1. Ir₁₉Al₁₆Si₂₆ (C2): DFT (r2SCAN) states at Fermi level 0.26 per eV per atom
2. Ta₂Mo₂C₃ (R3̄m): DFT (r2SCAN) states at Fermi level 0.30 per eV per atom